Calculated properties

crystal  symmetry  method  result
tetragonal LaRhPdSnSb  P4/nmm  r2SCAN meta-GGA  magnitude of the Rh spin magnetic moment with spin-orbit coupling 0.41 Bohr magnetons; spin contribution to the total magnetic moment with SOC 0.50 μB per formula unit
rhombohedral Ac3CmZr4O14  R-3m  r2SCAN meta-GGA  absolute local spin moment on curium including SOC 6.13 Bohr magnetons; spin contribution to the total magnetic moment with SOC 6.83 μB per formula unit
tetragonal Sr2MnPt4Sn3  P-4m2  r2SCAN meta-GGA  magnitude of the Mn spin magnetic moment with spin-orbit coupling 4.14 Bohr magnetons
monoclinic K2AuTeO6  C2/m  r2SCAN meta-GGA  magnitude of the O spin magnetic moment with spin-orbit coupling 0.13 Bohr magnetons; spin contribution to the total magnetic moment with SOC 0.97 μB per formula unit
triclinic KLiNp2Cl8  P-1  r²SCAN+U  magnitude of the Np spin magnetic moment with spin-orbit coupling 3.56 Bohr magnetons; spin contribution to the total magnetic moment with SOC 7.76 μB per formula unit
tetragonal VRhPt2  P4/mmm  r2SCAN meta-GGA  magnitude of the V spin magnetic moment with spin-orbit coupling 1.36 Bohr magnetons; magnitude of the Rh spin magnetic moment with spin-orbit coupling 0.45 Bohr magnetons; magnitude of the Pt spin magnetic moment with spin-orbit coupling 0.17 Bohr magnetons; spin contribution to the total magnetic moment with SOC 0.69 μB per formula unit
monoclinic MgAu(SeO3)2  C2/m  r2SCAN meta-GGA  magnitude of the Au spin magnetic moment with spin-orbit coupling 0.44 Bohr magnetons
rhombohedral Na3Np3PuS8  R-3m  r2SCAN meta-GGA  magnitude of the Np spin magnetic moment with spin-orbit coupling 3.33 Bohr magnetons; magnitude of the Pu spin magnetic moment with spin-orbit coupling 4.42 Bohr magnetons; spin contribution to the total magnetic moment with SOC 15.46 μB per formula unit
monoclinic Tl2AgPuCl6  P21/c  r²SCAN+U  magnitude of the Pu spin magnetic moment with spin-orbit coupling 4.56 Bohr magnetons; spin contribution to the total magnetic moment with SOC 4.86 μB per formula unit
In7IrVO8  F-43m  r2SCAN meta-GGA  magnitude of the V spin magnetic moment with spin-orbit coupling 0.73 Bohr magnetons
tetragonal AlTa2O6  P42/mnm  r2SCAN meta-GGA  magnitude of the Ta spin magnetic moment with spin-orbit coupling 0.18 Bohr magnetons
V6PtGa  Pm-3  r2SCAN meta-GGA  magnitude of the V spin magnetic moment with spin-orbit coupling 0.56 Bohr magnetons
Rb3Ca2USe6  C2/m  r²SCAN+rVV10  magnitude of the U spin magnetic moment with spin-orbit coupling 1.22 Bohr magnetons
monoclinic LiPuO4  P21/c  r²SCAN+U  magnitude of the Pu spin magnetic moment with spin-orbit coupling 0.93 Bohr magnetons
tetragonal MnIr3Al2  P4/mmm  r2SCAN meta-GGA  magnitude of the Mn spin magnetic moment with spin-orbit coupling 3.89 Bohr magnetons
monoclinic TlCoMnSe3  P21/m  r2SCAN meta-GGA  magnitude of the Co spin magnetic moment with spin-orbit coupling 2.18 Bohr magnetons; magnitude of the Mn spin magnetic moment with spin-orbit coupling 3.82 Bohr magnetons